First-principles data

We ran PET-OMat, harmonic, at constant volume, on a structure that the potential relaxed and DFT didn't on monoclinic Gd₂Zn₂O₅ (space group Pm, no. 6) and found that its harmonic heat capacity at 298 K by a learned potential is 188.1 J/(mol K).
When orthorhombic Y₃Ag₂In₉ (space group Immm, no. 71) is calculated with DFT (r2SCAN), the energy above the hull (EAH) is 83 meV/atom, the cohesive energy is 3.21 eV/atom, the density of states at the Fermi level is 0.40 per eV per atom, the bare electronic specific heat coefficient γ is 13.2 mJ/(mol K²) and the density is 7.45 g/cc.
We ran DFT (r2SCAN) on tetragonal ordered Hf₀.₅Ti₀.₅Fe (space group P4/mmm, no. 123) and found that its energy above the hull (EAH) is 69 meV/atom, its cohesive energy is 5.24 eV/atom, its density of states at the Fermi level is 0.17 per eV per atom, its bare electronic specific heat coefficient γ is 0.82 mJ/(mol K²), its density is 10.04 g/cc and its energy of formation including the spin-orbit interaction is -0.149 eV/atom.
When orthorhombic ZrAg₃In (space group Cmcm, no. 63) is calculated with DFT (r2SCAN), the energy above the hull (EAH) is 70 meV/atom, the cohesive energy is 3.44 eV/atom, the density of states at the Fermi level is 0.32 per eV per atom, the bare electronic specific heat coefficient γ is 3.80 mJ/(mol K²) and the density is 9.26 g/cc.
We ran PBEsol+DMFT on tetragonal Ru₂N (space group I4₁/amd, no. 141) and found that its coefficient of the T-linear term in the electronic heat capacity is 13.308 mJ/(mol K²).
We ran DFT (r2SCAN) on monoclinic Sc₄AsPS₂ (space group P2/m, no. 10) and found that its energy above the hull (EAH) is 9 meV/atom, its cohesive energy is 5.45 eV/atom, its density of states at the Fermi level is 0.38 per eV per atom, its bare electronic specific heat coefficient γ is 7.20 mJ/(mol K²) and its density is 3.88 g/cc.
When Mn2CoIr9 (space group P4/mmm) is calculated with DFT (r2SCAN), the energy above the hull (EAH) is 30 meV/atom, the cohesive energy is 6.42 eV/atom, the density of states at the Fermi level is 0.84 per eV per atom, the bare electronic specific heat coefficient γ is 23.6 mJ/(mol K²), the density is 19.05 g/cc and the energy of formation including the spin-orbit interaction is -0.155 eV/atom.
We ran PBEsol+DMFT on the (110) surface of MnFe2Ga (space group Fm-3m) (4.0 Å film) (remark: not the ground state) and found that its coefficient of the T-linear term in the electronic heat capacity is 88.08 mJ/(mol K²).